Calculated properties

We ran DFT-r2SCAN on SrAu7In2Si2 (C2/m) and found that its real relative permittivity (n² − k²) at 633 nm is -10 and its imaginary dielectric function ε<sub>2</sub>(633 nm) is 21.